{"formula": "MnSbS₃", "sg": "Pnma", "xc": "r2SCAN+rVV10", "field gradient Vzz (Mn) [×10²¹ V/m²]": -0.94, "field gradient's asymmetry (Mn)": 0.32, "quadrupole coupling size (Mn) [MHz]": 7.52, "highest NQR line (Mn) [MHz]": 2.21, "field gradient Vzz (Sb) [×10²¹ V/m²]": -20.8, "field gradient's asymmetry (Sb)": 0.22}
{"formula": "Ba₈Pd₂Pt₃", "sg": "C2/m", "xc": "r2SCAN meta-GGA", "field gradient Vzz (Pd) [×10²¹ V/m²]": 1.86, "field gradient's asymmetry (Pd)": 0.77, "quadrupole coupling size (Pd) [MHz]": 29.8, "highest NQR line (Pd) [MHz]": 8.18}
{"formula": "K₂RuCl₂F₄", "sg": "C2/m", "xc": "r2SCAN meta-GGA", "field gradient Vzz (K) [×10²¹ V/m²]": -2.32, "field gradient's asymmetry (K)": 0.08, "quadrupole coupling size (K) [MHz]": 3.38, "highest NQR line (K) [MHz]": 1.69, "field gradient Vzz (Ru) [×10²¹ V/m²]": 21.2, "field gradient's asymmetry (Ru)": 0.34}
{"formula": "LaAgZnAl₂", "sg": "I-4m2", "xc": "r2SCAN meta-GGA", "field gradient Vzz (Zn) [×10²¹ V/m²]": -2.49, "field gradient's asymmetry (Zn)": 0.00, "quadrupole coupling size (Zn) [MHz]": 7.33, "highest NQR line (Zn) [MHz]": 2.20, "field gradient Vzz (Al) [×10²¹ V/m²]": 0.36, "field gradient's asymmetry (Al)": 0.59}
{"formula": "ordered Ti₂In₀.₅Ga₀.₅C", "sg": "P-6m2", "xc": "r2SCAN meta-GGA", "field gradient Vzz (In) [×10²¹ V/m²]": -23.4, "field gradient's asymmetry (In)": 0.00, "quadrupole coupling size (In) [MHz]": 437, "highest NQR line (In) [MHz]": 72.8, "field gradient Vzz (Ga) [×10²¹ V/m²]": -16.1, "field gradient's asymmetry (Ga)": 0.00}
{"formula": "C₁₀H₁₁Br₃N₄NiO", "sg": "P-1", "xc": "r2SCAN+rVV10", "field gradient Vzz (Ni) [×10²¹ V/m²]": 5.31, "field gradient's asymmetry (Ni)": 0.14, "quadrupole coupling size (Ni) [MHz]": 20.8, "highest NQR line (Ni) [MHz]": 10.4, "field gradient Vzz (O) [×10²¹ V/m²]": -14.7, "field gradient's asymmetry (O)": 0.66}
{"formula": "Ba₈RhAu₂Sb", "sg": "P2/m", "xc": "r2SCAN meta-GGA", "field gradient Vzz (Rh) [×10²¹ V/m²]": -2.68, "field gradient Vzz (Sb) [×10²¹ V/m²]": 6.07, "field gradient's asymmetry (Sb)": 0.44, "quadrupole coupling size (Sb) [MHz]": 79.7, "highest NQR line (Sb) [MHz]": 23.1}
{"formula": "Sr₃RhCu", "sg": "P2₁/m", "xc": "r2SCAN meta-GGA", "field gradient Vzz (Rh) [×10²¹ V/m²]": 2.50, "field gradient's asymmetry (Rh)": 0.78, "field gradient Vzz (Cu) [×10²¹ V/m²]": -3.70, "field gradient's asymmetry (Cu)": 0.48, "quadrupole coupling size (Cu) [MHz]": 19.7, "highest NQR line (Cu) [MHz]": 10.2}
{"formula": "Y5Fe2Ag", "sg": "I4/mcm", "xc": "r2SCAN meta-GGA", "field gradient Vzz (Fe) [×10²¹ V/m²]": -4.03, "field gradient's asymmetry (Fe)": 0.73, "field gradient Vzz (Ag) [×10²¹ V/m²]": 5.42, "field gradient's asymmetry (Ag)": 0.01}
{"formula": "LiCaI₃", "sg": "P2₁/m", "xc": "r2SCAN+rVV10", "field gradient Vzz (Li) [×10²¹ V/m²]": -0.036, "field gradient's asymmetry (Li)": 0.44, "quadrupole coupling size (Li) [MHz]": 0.035, "highest NQR line (Li) [MHz]": 0.018, "field gradient Vzz (Ca) [×10²¹ V/m²]": 0.40, "field gradient's asymmetry (Ca)": 0.84}
{"formula": "Cs₂RbAgBr₅", "sg": "Cmc2₁", "xc": "r2SCAN+rVV10", "field gradient Vzz (Rb) [×10²¹ V/m²]": -4.46, "field gradient's asymmetry (Rb)": 0.94, "quadrupole coupling size (Rb) [MHz]": 14.4, "highest NQR line (Rb) [MHz]": 8.18, "field gradient Vzz (Ag) [×10²¹ V/m²]": 8.37, "field gradient's asymmetry (Ag)": 0.64}
{"formula": "Ba₂YFeO₆", "sg": "Fm-3m", "xc": "r2SCAN+U", "field gradient Vzz (Fe) [×10²¹ V/m²]": -0.025, "field gradient's asymmetry (Fe)": 0.00, "field gradient Vzz (O) [×10²¹ V/m²]": 9.93, "field gradient's asymmetry (O)": 0.00, "quadrupole coupling size (O) [MHz]": 6.15, "highest NQR line (O) [MHz]": 1.84}